Computed values

## tetragonal copper magnesium indium sulfide CuMg2InS4 (space group I-42m, no. 121)
HSEsol results
electronic dielectric constant: 5.01
lowest zone-centre optical mode frequency: 83 cm⁻¹
max. Gamma-point phonon frequency (incl. LO/TO splitting): 412 cm⁻¹

## tetragonal Sc2Ti2O5Se2 (space group I4/mmm, no. 139)
HSE06 results
electronic dielectric constant: 6.50
refractive index: 2.55
birefringence: 0.153
normal-incidence reflectivity from ε_∞: 0.191
high-frequency polarizability α_∞: 26.3 Å³ per formula unit

## monoclinic barium magnesium tin telluride BaMgSnTe3 (space group P21/m, no. 11)
r2SCAN and r2SCAN+rVV10 results
electronic dielectric constant: 7.75
ionic dielectric constant ε_ion: 12.3
refractive index: 2.78
birefringence: 0.429
normal-incidence reflectivity from ε_∞: 0.222
high-frequency polarizability α_∞: 36.5 Å³ per formula unit

## Ba2CaWN4 (space group Fddd)
HSE06 results
electronic dielectric constant: 5.30
refractive index: 2.30
birefringence: 0.066
normal-incidence reflectivity from ε_∞: 0.156
high-frequency polarizability α_∞: 20.5 Å³ per formula unit

## tetragonal titanium niobium oxide TiNbO4 (space group I41md, no. 109)
HSE06 results
electronic dielectric constant: 5.74
refractive index: 2.40
birefringence: 0.280
normal-incidence reflectivity from ε_∞: 0.169
high-frequency polarizability α_∞: 10.0 Å³ per formula unit

## tetragonal Ba2Cu2SeSF2 (space group P4mm, no. 99)
HSE06 results
electronic dielectric constant: 4.83
refractive index: 2.20
birefringence: 0.305
normal-incidence reflectivity from ε_∞: 0.140
high-frequency polarizability α_∞: 21.1 Å³ per formula unit

## monoclinic Ag3Fe(AsO4)2 (space group C2/m, no. 12)
HSE06 results
electronic dielectric constant: 4.14
refractive index: 2.03
birefringence: 0.034
normal-incidence reflectivity from ε_∞: 0.116
high-frequency polarizability α_∞: 21.9 Å³ per formula unit

## NaGaSi2O6 clinopyroxene
HSE06 results
electronic dielectric constant: 2.83
refractive index: 1.68
birefringence: 0.010
normal-incidence reflectivity from ε_∞: 0.065
high-frequency polarizability α_∞: 9.44 Å³ per formula unit

## B2 CsI, r2SCAN+rVV10 optimized structure
r2SCAN+rVV10 with independent particles and HSE06's gap results
electronic dielectric constant: 3.37
experiment: electronic permittivity = 3.02 (290 K)

## monoclinic CePO4
HSE06 results
electronic dielectric constant: 3.27
refractive index: 1.81
birefringence: 0.050
normal-incidence reflectivity from ε_∞: 0.083
high-frequency polarizability α_∞: 7.78 Å³ per formula unit
experiment: refractive index = 1.795 (monazite, at 589 nm)

## cubic manganese vanadium selenide MnV4Se8 (space group F-43m, no. 216)
HSE06 results
electronic dielectric constant: 14.7
refractive index: 3.83
birefringence: 0.000
normal-incidence reflectivity from ε_∞: 0.343
high-frequency polarizability α_∞: 54.0 Å³ per formula unit

## tetragonal copper magnesium aluminum oxide CuMg30AlO32 (space group P4/mmm, no. 123)
r2SCAN results
electronic dielectric constant: 3.08
ionic dielectric constant ε_ion: 7.44
refractive index: 1.75
birefringence: 0.002
normal-incidence reflectivity from ε_∞: 0.075
high-frequency polarizability α_∞: 58.0 Å³ per formula unit

## monoclinic BiScGeO5 (space group C2/c, no. 15)
HSE06 results
electronic dielectric constant: 4.35
refractive index: 2.09
birefringence: 0.050
normal-incidence reflectivity from ε_∞: 0.124
high-frequency polarizability α_∞: 13.4 Å³ per formula unit

## triclinic Mg7FeSi4O16 (space group P-1, no. 2)
r2SCAN+U and HSE06 results
electronic dielectric constant: 2.77
ionic dielectric constant ε_ion: 4.28
refractive index: 1.66
birefringence: 0.048
normal-incidence reflectivity from ε_∞: 0.062
high-frequency polarizability α_∞: 25.9 Å³ per formula unit
experiment: Mg1.750Fe0.250SiO4 (alloy, olivine, Pnma): refractive index = 1.6726 (single crystal, at 589 nm, middle principal value, natural crystal, Fe includes minor Mn, Abbe crystal refractometer)

## tetragonal barium indium oxide Ba2In2O5 (space group P4/mmm, no. 123)
HSE06 results
electronic dielectric constant: 4.11
refractive index: 2.03
birefringence: 0.111
normal-incidence reflectivity from ε_∞: 0.115
high-frequency polarizability α_∞: 18.0 Å³ per formula unit

## tetragonal silver beryllium tin selenide Ag2BeSnSe4 (space group I-4, no. 82)
r2SCAN and r2SCAN+rVV10 results
electronic dielectric constant: 8.28
ionic dielectric constant ε_ion: 2.68
refractive index: 2.88
birefringence: 0.002
normal-incidence reflectivity from ε_∞: 0.234
high-frequency polarizability α_∞: 32.6 Å³ per formula unit

## monoclinic Si2SeS3 (space group Cm, no. 8)
r2SCAN and r2SCAN+rVV10 results
electronic dielectric constant: 4.11
ionic dielectric constant ε_ion: 1.16
refractive index: 2.03
birefringence: 0.391
normal-incidence reflectivity from ε_∞: 0.115
high-frequency polarizability α_∞: 18.5 Å³ per formula unit

## monoclinic strontium hafnium vanadium oxide Sr2HfVO6 (space group C2/m, no. 12)
HSE06 results
electronic dielectric constant: 4.63
refractive index: 2.15
birefringence: 0.067
normal-incidence reflectivity from ε_∞: 0.133
high-frequency polarizability α_∞: 16.4 Å³ per formula unit

## orthorhombic ZnAlON (space group Pmc21, no. 26)
HSE06 results
electronic dielectric constant: 3.97
refractive index: 1.99
birefringence: 0.063
normal-incidence reflectivity from ε_∞: 0.110
high-frequency polarizability α_∞: 5.23 Å³ per formula unit

## cubic barium gold scandium oxide Ba2AuScO6 (space group Fm-3m, no. 225)
r2SCAN results
electronic dielectric constant: 5.91
ionic dielectric constant ε_ion: 17.0
refractive index: 2.43
birefringence: 0.000
normal-incidence reflectivity from ε_∞: 0.174
high-frequency polarizability α_∞: 20.3 Å³ per formula unit

## K3SbO4 (space group P2/c)
r2SCANh results
electronic dielectric constant: 2.92
lowest zone-centre optical mode frequency: -45 cm⁻¹
max. Gamma-point phonon frequency (incl. LO/TO splitting): 656 cm⁻¹

## LaC6N9 (space group Cmcm)
HSE06 results
electronic dielectric constant: 2.88
refractive index: 1.70
birefringence: 0.481
normal-incidence reflectivity from ε_∞: 0.067
high-frequency polarizability α_∞: 22.2 Å³ per formula unit

## pseudo-hollandite RbCr5Se8
HSE06 results
electronic dielectric constant: 9.83
refractive index: 3.14
birefringence: 0.433
normal-incidence reflectivity from ε_∞: 0.267
high-frequency polarizability α_∞: 55.0 Å³ per formula unit

## rhombohedral cadmium chloride CdCl2 (space group R-3m, no. 166)
r2SCAN and r2SCAN+rVV10 results
electronic dielectric constant: 3.28
ionic dielectric constant ε_ion: 3.09
refractive index: 1.81
birefringence: 0.146
normal-incidence reflectivity from ε_∞: 0.083
high-frequency polarizability α_∞: 7.62 Å³ per formula unit
experiment: refractive index = 1.714 (at 589 nm, least principal value)

## monoclinic SrTiSiO5 (space group C2/c, no. 15)
HSE06 results
electronic dielectric constant: 3.83
refractive index: 1.96
birefringence: 0.199
normal-incidence reflectivity from ε_∞: 0.105
high-frequency polarizability α_∞: 11.3 Å³ per formula unit

## CaBiO3 (space group R3)
HSE06 results
electronic dielectric constant: 5.36
refractive index: 2.32
birefringence: 0.007
normal-incidence reflectivity from ε_∞: 0.158
high-frequency polarizability α_∞: 10.6 Å³ per formula unit

## tetragonal RbBa2GeO4F (space group I4/mcm, no. 140)
r2SCAN results
electronic dielectric constant: 3.14
lowest zone-centre optical mode frequency: 48 cm⁻¹
max. Gamma-point phonon frequency (incl. LO/TO splitting): 759 cm⁻¹

## monoclinic palladium fluoride PdF2 (space group P21/c, no. 14)
r2SCAN and r2SCAN+rVV10 results
electronic dielectric constant: 5.10
ionic dielectric constant ε_ion: 0.90
refractive index: 2.26
birefringence: 0.574
normal-incidence reflectivity from ε_∞: 0.149
high-frequency polarizability α_∞: 5.55 Å³ per formula unit

## monoclinic zinc chromium fluoride Zn2CrF6 (space group P21/c, no. 14)
r2SCAN+U and HSE06 results
electronic dielectric constant: 2.28
ionic dielectric constant ε_ion: 4.06
refractive index: 1.51
birefringence: 0.055
normal-incidence reflectivity from ε_∞: 0.041
high-frequency polarizability α_∞: 8.06 Å³ per formula unit

## tetragonal barium copper mercury oxide Ba2CuHgO4 (space group P4/mmm, no. 123)
r2SCAN and HSE06 results
electronic dielectric constant: 4.17
ionic dielectric constant ε_ion: 6.72
refractive index: 2.04
birefringence: 0.107
normal-incidence reflectivity from ε_∞: 0.117
high-frequency polarizability α_∞: 17.8 Å³ per formula unit

## K3CaHP2O8 (space group C2/m)
HSE06 results
electronic dielectric constant: 2.41
refractive index: 1.55
birefringence: 0.037
normal-incidence reflectivity from ε_∞: 0.047
high-frequency polarizability α_∞: 15.9 Å³ per formula unit
experiment: K3CaHP2O8 (phase not stated): refractive index = 1.55 (at 589 nm, middle principal value)

## BaPtTeO6 (space group P312)
r2SCAN results
electronic dielectric constant: 4.02
ionic dielectric constant ε_ion: 5.27
refractive index: 2.01
birefringence: 0.337
normal-incidence reflectivity from ε_∞: 0.112
high-frequency polarizability α_∞: 16.7 Å³ per formula unit